Calculated properties

formula	symmetry	theory	result
Fe-Pt-Ni compound FePt2Ni	P4/mmm	HSE03	cell volume 55.19 Å³; number of atoms in the cell 4
niobium silicide (NbSi)	I4_1/amd	r2SCAN	unit cell volume 245.6 Å³; number of formula units Z 8
WSiC2	P-4m2	vdW-DF-cx	cell volume V 94.69 Å³; number of atoms in the cell 8
AlB5N6	R32	GFN1-xTB (tight binding)	conventional cell volume (hexagonal axes, 36 atoms) 368.9 Å³; volume per atom 10.25 Å³
titanium zinc gallium carbide (Ti4ZnGaC2)	P-6m2	PBE	unit-cell volume 110.9 Å³; number of atoms in the cell 8
CsLiTeCl6	P312	SevenNet-0 (machine-learned potential)	volume of the unit cell 305.0 Å³; number of atoms in the cell 9
ZnSe	R3m	PBEsol	cell volume (hexagonal axes) 672.6 Å³; number of formula units Z 15
cobalt monoboride	Pnma	rev-vdW-DF2	cell volume (Z = 4) 61.21 Å³
Hf-Mn-Zn compound Hf5Mn4Zn	P4/mmm	r2SCAN	volume of the unit cell 170.9 Å³; number of atoms in the cell 10
vanadium monosulfide	P-6m2	PBEsol	conventional cell volume 25.46 Å³; number of atoms in the cell 2
lutetium indium selenide (LuInSe2)	P6_3/mmc	r2SCAN+rVV10	conventional cell volume (8 atoms) 214.5 Å³; volume per atom 26.81 Å³
yttrium aluminum silicide (YAl2Si2)	P-3m1	SevenNet-l3i5 (machine-learned potential)	cell volume V 101.0 Å³; number of formula units Z 1
cubic strontium titanium oxide	Pm-3m	LDA	unit cell volume (Z = 1) 57.60 Å³
Ru-Cu compound Ru8Cu	I4/mmm	HSE06	unit cell volume 237.2 Å³; number of formula units Z 2
Eu2PO3N	P-1	r2SCAN+rVV10	unit cell volume (14 atoms) 192.4 Å³
NaCuMoN2	P-4m2	PET-OMAD-S (machine-learned potential)	volume of the conventional unit cell 72.11 Å³; number of atoms in the cell 5; volume per atom 14.42 Å³
Y-Au-Ga compound YAu3Ga2	Pnma	r2SCAN	cell volume (Z = 4) 469.7 Å³
sodium scandium bromide (Na3ScBr6)	C2	r2SCAN+rVV10	volume of the unit cell (Z = 2) 571.0 Å³
titanium cobalt silicide (Ti4Co7Si6)	Im-3m	r2SCAN	volume of the unit cell (34 atoms) 410.4 Å³
SnGeSi4	P2/m	r2SCAN	cell volume V 560.4 Å³; number of formula units Z 4
Na3EuCl6	R-3	r2SCAN	cell volume (hexagonal axes) 820.2 Å³; number of formula units Z 3
hafnium zirconium carbide (HfZr3C4)	R-3m	r2SCAN	unit cell volume (hexagonal axes) 310.3 Å³; number of atoms in the cell 24
tetragonal WSi2	I4/mmm	LDA	unit cell volume 79.42 Å³; number of atoms in the cell 6
Au-Ag-Pb compound AuAgPb4	P4/mmm	optPBE-vdW	conventional cell volume 178.2 Å³; number of atoms in the cell 6; volume per atom 29.69 Å³
Zr-Ta-Ni compound Zr2TaNi	P4/mmm	r2SCAN	unit cell volume 73.68 Å³; number of formula units Z 1
thallium tin bromide (Tl6SnBr8)	R-3	r2SCAN+rVV10	unit-cell volume (hexagonal axes, 45 atoms) 1567 Å³
SnSi2	I4/mmm	PBEsol	unit cell volume 113.2 Å³; number of atoms in the cell 6
Ir3Pt	Pm-3m	PBE	cell volume V 59.06 Å³; number of formula units Z 1
Hf-Zn-Ni-Al compound HfZnNiAl	F-43m	LDA	unit cell volume (16 atoms) 225.6 Å³
Mg-La-Ru compound MgLaRu	P-62m	MACE-MPA-0 (machine-learned potential)	cell volume 199.9 Å³; number of formula units Z 3; volume per atom 22.21 Å³
In2AsSb	Pmn2_1	PBEsol	cell volume V 248.1 Å³; number of atoms in the cell 8
IrAgCd4Al2	R3m	PBEsol	cell volume V (hexagonal axes) 464.4 Å³; number of formula units Z 3